Calculated properties

Sc4FeTe (C2/c); r²SCAN; unit cell dimension a: 8.405 Å; unit cell dimension b: 12.32 Å; unit-cell edge length c: 5.712 Å; calculated density: 4.534 g/cm3; mean distance to the closest neighbouring atom: 2.654 Å; angle between the a and c axes of the conventional cell: 115.9 degrees
Ga2PbO4 (Ama2, orthorhombic); r²SCAN; static relative permittivity: 18.3
calcium fluoride (111) [Fm-3m] with a Pm (0001) [P6_3/mmc] overlayer; r2SCAN+rVV10; shortest interfacial contact distance: 2.44 Å; interface dipole potential: 1.41 eV
PdNi2Y2 (Immm, orthorhombic); r²SCAN; real part ε1 of the complex permittivity for 633 nm light: 0.28; imaginary part of the dielectric function at 633 nm: 21
Sn5In6Sr3 (Pmmn, orthorhombic); r²SCAN; D(EF): 0.35 per eV per atom
La2Ba2Ge4O13 (C2/c, monoclinic); r²SCAN; single-crystal elastic constant C11: 135 GPa; single-crystal elastic constant C12: 47.0 GPa; single-crystal elastic constant C13: 49.3 GPa; single-crystal elastic constant C22: 107 GPa; single-crystal elastic constant C23: 55.8 GPa; single-crystal elastic constant C33: 106 GPa
YBO2Se (Cmc2_1, orthorhombic); r²SCAN; principal EFG component Vzz at the Y site: -5.67 ×10²¹ V/m²; asymmetry parameter η of the Y EFG tensor: 0.21; principal EFG component Vzz at the B site: 2.51 ×10²¹ V/m²; asymmetry parameter η of the B EFG tensor: 0.54; magnitude of the B quadrupole coupling constant: 2.47 MHz; position of the highest-frequency peak in the boron NQR spectrum: 1.29 MHz
Cs2ThCl4Br2 (C2/m); SCAN+rVV10; E_form: -2.43 eV/atom
Ni2YSi2 (103) surface (I4/mmm, tetragonal), NM calculation; r²SCAN; γ_surf: 1.58 J/m²
InSbTe3 (R3m, rhombohedral), electrons in the conduction band; r2SCAN+SOC (remark: The undoped crystal's own electrons and holes change the coefficient by 10 μV/K or more up to 10¹⁹ per cm³ at 300 K, up to 10²⁰ at 600 K and up to 10²⁰ at 900 K, and the second set's often at heavier doping and lower temperature too. Those values hang on the overlap, and on giving electrons and holes the same relaxation time. r2SCAN can close a real gap. HSE06 gives these bands a gap of 0.12 eV); peak relaxation-time-normalized power factor at 300 K: 20 ×10¹⁰ W/(m K² s); peak relaxation-time-normalized power factor at 600 K: 56 ×10¹⁰ W/(m K² s); peak relaxation-time-normalized power factor at 900 K: 85 ×10¹⁰ W/(m K² s)
Fe2Ba3O7 (I4/mmm, tetragonal); r2SCAN+U; logarithmic derivative of the magnetic moment with respect to volume: 0.21; bulk modulus −V(∂P/∂V): 115 GPa
IrPSe (Pca2_1, orthorhombic); HSE; high-frequency relative permittivity: 13.0; refractive index (RI): 3.60; n_max − n_min: 0.062; sub-gap reflectivity R: 0.320; electronic polarizability volume: 9.48 Å³ per formula unit
Pb5Si3 (Cm, monoclinic), in the Sn5Si3 lattice; MS0; average DOS within approximately ±0.2 eV of the Fermi level: 0.088 states/eV per atom
FeNd4OS6 (P6_3mc, hexagonal); r²SCAN; calculated density: 5.50 g/cm3
WRh2O6 (P4_2/mnm, tetragonal), H in an interstitial position; r²SCAN; H binding energy (one added atom): 0.16 eV; effective volume of one added hydrogen atom: 3.5 Å³; change in total magnetic moment of the cell on adding one H atom: 0.00 μ_B
TaNpK2O6 (Fm-3m, cubic); r2SCAN+U; minimum tantalum–oxygen bond distance d_min: 1.99 Å; minimum neptunium–oxygen bond distance d_min: 2.15 Å; minimum potassium–oxygen bond distance d_min: 2.93 Å
antiperovskite AlLu3C; r²SCAN; lowest optical phonon frequency at Γ (imaginary shown as negative): 85.94 cm^-1
ordered Hg0.5Zn0.5Te (P-4m2, tetragonal), Te-on-Hg antisite; r2SCAN+rVV10 with HSE06 band edges; zero-phonon line energy E_ZPL for capture of an electron by the defect with charge +1: 0.71 eV; Franck–Condon shift for electron capture at charge +1: 0.40 eV; mean energy of the phonons coupled to electron capture by a center of charge +1: 13 meV; classical electron capture barrier for charge state +1: 0.06 eV
Al4RhIr3 (I4/mmm, tetragonal), Ge substitutional on Al, 1 out of 16; GGA-PBEsol; ΔE_sub: 2.17 eV
TaNi2 (110) [I4/mmm] with an indium (101) [I4/mmm] overlayer; r2SCAN+rVV10; ideal work of separation: 2.53 J/m²; shortest interfacial contact distance: 2.53 Å; contact potential difference (CPD): -0.961 eV
Ag3Sr2Ge (Pmm2, orthorhombic); r²SCAN; minimum silver–germanium bond distance d_min: 2.62 Å; shortest Ag–Ag bond length: 2.78 Å; minimum strontium–silver bond distance d_min: 3.26 Å; minimum strontium–germanium bond distance d_min: 3.31 Å
CuNi (01-12) surface (R-3m, rhombohedral), terminated by CuNi over CuNi; r²SCAN; work function Φ: 4.54 eV
Al6WO12 (R-3); r²SCAN; lowest optical phonon frequency at Γ (imaginary shown as negative): 191.2 cm^-1
VCsOF4 (Pnma, orthorhombic); r²SCAN; r²SCAN bandgap excluding SOC: 3.92 eV